Simulation summary

Crystal, Symmetry, Functional, Result
Sc2In3YSb6, P3m1, DFT (PBEsol), conventional cell volume 323.3 Å³; number of atoms in the cell 12; volume per atom 26.94 Å³
Li7O3, P63/mmc, DFT (r2SCAN), cell volume V (20 atoms) 204.0 Å³
BaSr3S4, P4/mmm, DFT (PBEsol), unit-cell volume 224.6 Å³; number of atoms in the cell 8; volume per atom 28.07 Å³
PbSnI4, P2/m, rev-vdW-DF2, cell volume V (Z = 1) 249.5 Å³; volume per atom 41.58 Å³
Hf3SiO8, Immm, DFT (PBEsol), cell volume V (Z = 2) 268.1 Å³; volume per atom 11.17 Å³
PtCuGa4, P4/mmm, DFT (r2SCAN), volume of the unit cell 100.3 Å³; number of atoms in the cell 6
zinc-blende SiGe, -, DFT (PBE), cell volume 176.8 Å³; number of formula units Z 4
ZnIn4Sb4Se, Cm, DFT (PBEsol), unit cell volume 649.1 Å³; number of atoms in the cell 20; volume per atom 32.45 Å³
MgRuPtSn, Pmmm, DFT (r2SCAN), cell volume 64.08 Å³; number of formula units Z 1; volume per atom 16.02 Å³
Ta3SiC4, P-43m, CHGNet 0.3.0 (machine-learned potential), unit cell volume 106.5 Å³; number of atoms in the cell 8
TiAuGa, F-43m, PET-OMat-S (machine-learned potential), unit-cell volume (Z = 4) 226.1 Å³; volume per atom 18.84 Å³
Li2BiNbO6, R3, WC, unit cell volume (hexagonal axes) 332.5 Å³; number of atoms in the cell 30
Y3Sb, P4_2/n, DFT (r2SCAN), conventional cell volume (Z = 8) 961.0 Å³
B2 CoFe, Pm-3m, SevenNet-l3i5 (machine-learned potential), unit cell volume (2 atoms) 22.95 Å³; volume per atom 11.47 Å³
LiScHf2O6, R3, N12-SX, unit cell volume (hexagonal axes) 352.6 Å³; number of formula units Z 3
MgCd2PbSSe3, Pm, r2SCAN+SOC, volume of the unit cell 229.2 Å³; number of formula units Z 1
V4C3N, Pm-3m, DFT (r2SCAN), cell volume (8 atoms) 71.12 Å³
NiIn2SnBi, P3m1, DFT (r2SCAN), cell volume (Z = 1) 123.9 Å³; volume per atom 24.78 Å³
Li6HgBi, R-3m, r2SCAN+rVV10, cell volume V (hexagonal axes) 427.4 Å³; number of atoms in the cell 24
C15H19N, P-1, r2SCAN+rVV10, unit cell volume (Z = 2) 574.0 Å³
Ta2SiGe, P2/m, DFT (PBEsol), cell volume (4 atoms) 63.67 Å³; volume per atom 15.92 Å³
ZrCu3S4, P-43m, DFT (r2SCAN), conventional cell volume (8 atoms) 170.6 Å³; volume per atom 21.33 Å³
calcium tin oxide, P4/mbm, rigid-ion Morse (force field), cell volume V (Z = 2) 125.5 Å³
InAl2Sb3, P1, PET-OMAD-S (machine-learned potential), conventional cell volume 369.7 Å³; number of atoms in the cell 12